Computed values

r²SCAN with HSE06 band edges predicts that the InGaP2(110)–Pt2Si interface (remark: this method failed a lab check: a barrier's change between two contacts on one III–V crystal; this method failed a lab check: a barrier's change between two nitrides or other such compounds on Si or Ge) has an electron barrier of 0.97 eV and a hole barrier of 0.76 eV. r²SCAN predicts that Co in place of Ni at the interface of NiSi(001) on Si(001) (1.12×10¹⁴ per cm²) (remark: an idealized interface; this method failed its lab check) has an electron barrier of 0.64 eV and a hole barrier of 0.14 eV. r²SCAN with HSE06 band edges predicts that the AlP(110)–Cd interface (remark: this method failed a lab check: a barrier's change between two contacts on one III–V crystal; this method failed a lab check: a barrier's change between two nitrides or other such compounds on Si or Ge) has an electron barrier of 0.84 eV and a hole barrier of 1.42 eV. r²SCAN with hybrid band edges predicts that a film of amorphous Y0.6P0.4O1.9 on GaN (remark: a learned potential made the glass; this method failed a lab check: barrier for electrons) has an electron barrier of 2.894 eV. r²SCAN with HSE06 band edges predicts that the AlGaN2(0001)–WIr interface (remark: this method failed its lab check) has an electron barrier of 1.52 eV and a hole barrier of 2.66 eV. r²SCAN with HSE06 band edges predicts that the CdSe(0001)–MoSi2 interface (remark: this method failed a lab check: a barrier's change between two contacts on one III–V crystal; this method failed a lab check: a barrier's change between two nitrides or other such compounds on Si or Ge) has an electron barrier of -0.19 eV and a hole barrier of 1.60 eV. r²SCAN+rVV10 with HSE06 band edges gives hexagonal NiAs(10-10) on top of cubic CaS(100) (remark: this method failed a lab check: a barrier's change between two metals on one substrate) an electron barrier of 2.09 eV and a hole barrier of 1.31 eV. r²SCAN+rVV10 with HSE06 band edges gives Fm-3m Au(100) on P-421m BaTe3(001), fit 3 (remark: this method failed a lab check: a barrier's change between two metals on one substrate) an electron barrier of 0.292 eV and a hole barrier of 1.09 eV.